First-principles data

Pt3Sb2S2 (No. 199) / r2SCAN / density 10.3 g/cm³
V2CH (P3m1) / r2SCAN / density 5.45 g/cm³ / energy above competing phases -24 meV/atom / states at Fermi level 0.45 per eV per atom
Ga2Ti5ZrN2 (No. 38) / r2SCAN / density 5.847 g/cm³ / mean distance to the nearest neighbour 2.226 Å / lattice constant a 8.486 Å / lattice constant b 3.134 Å / lattice constant c 10.64 Å / mean distance from the Ti site to its 2 nearest neighbours 2.088 Å
amorphous As29Ge21Se50 / r²SCAN+rVV10 (remark: a learned potential made the glass) / density 4.394 g/cm³ / Young's modulus 18.654 GPa / mean coordination 2.707 / mean bond length 2.424 Å / formation energy -0.093 eV/atom
RaBa11Te4O24 (I41/a) / r²SCAN+rVV10 / density 6.66 g/cm³ / energy above competing phases 6 meV/atom / cohesive energy 5.18 eV/atom
amorphous SiO2–SrO (79 mol% SiO2, 21 mol% SrO) / r²SCAN+rVV10 (remark: a learned potential made the glass) / density 2.726 g/cm³ / Young's modulus 57.040 GPa / mean coordination of the cations 4.526 / mean bond length 1.916 Å / formation energy -3.061 eV/atom
ThCoCl6 (No. 163) / r²SCAN+U+rVV10 / density 3.81 g/cm³ / energy above competing phases 84 meV/atom
amorphous Ge42Sb21Te37 / r²SCAN+rVV10 (remark: a learned potential made the glass) / density 5.710 g/cm³ / Young's modulus 34.321 GPa / mean coordination 3.137 / mean bond length 2.699 Å / formation energy 0.089 eV/atom
FeTe4 (Cmcm) / r²SCAN+rVV10 / density 7.10 g/cm³ / energy above competing phases 185 meV/atom / cohesive energy 2.86 eV/atom / states at Fermi level 0.57 per eV per atom
Cu2CsSb2 (No. 12), spin-restricted / r2SCAN / density 5.88 g/cm³ / cohesive energy 2.95 eV/atom / states at Fermi level 0.307 per eV per atom
IrFeRh6 (No. 164), (2+2) SL / PBEsol / density 13.39 g/cm³ / mean distance to the nearest neighbour 2.631 Å / lattice constant a 5.372 Å / lattice constant c 8.591 Å / mean distance from Ir to its 12 nearest neighbours 2.673 Å / mean distance from Fe to its 12 nearest neighbours 2.658 Å
BaZrOs3PtAl3 (Pmmn) / r2SCAN / density 10.50 g/cm³ / energy above competing phases 73 meV/atom / cohesive energy 5.98 eV/atom / states at Fermi level 0.60 per eV per atom